Simulation summary

KTl<sub>3</sub>Cl<sub>4</sub> (P4/mmm) was studied in r2SCAN+rVV10, where its magnetic moment equals 0.00 μB per formula unit.

YSi<sub>2</sub> (P6/mmm) was studied in GGA-PBE, where its magnetic moment equals 0.00 μB per formula unit.

Ta3Hf2MnSb2 (Pm) was studied in vdW-DF (remark: another spin order may be lower), where its magnetic moment equals 0.94 μB per formula unit.

Within r²SCAN, Ca<sub>2</sub>BiO<sub>4</sub> (Pbam) is found to have a magnetic moment of 0.00 μB per formula unit.

Within r²SCAN, K<sub>2</sub>LiCuH<sub>6</sub> (Fm-3m) is found to have a magnetic moment of 0.00 μB per formula unit.

Cs<sub>5</sub>KAsI<sub>3</sub> (P4/nmm) was studied in r2SCAN+rVV10, where its magnetic moment equals 0.00 μB per formula unit.

ScMnC<sub>2</sub> (P6<sub>3</sub>/mmc) was studied in r²SCAN, where its magnetic moment equals 0.00 μB per formula unit.

LaTaSi (P4/nmm) was studied in r²SCAN, where its magnetic moment equals 0.00 μB per formula unit.

MnPtPdNi (Pmmm) was studied in RPBE, where its magnetic moment equals 4.69 μB per formula unit.

Sr<sub>3</sub>MgIrO<sub>6</sub> (R-3c) was studied in HSE06, where its magnetic moment equals 1.00 μB per formula unit.

Within LDA, NiPd (R-3m) is found to have a magnetic moment of 0.98 μB per formula unit.

Within r²SCAN, CoP<sub>2</sub> (Pnnm) is found to have a magnetic moment of 0.00 μB per formula unit.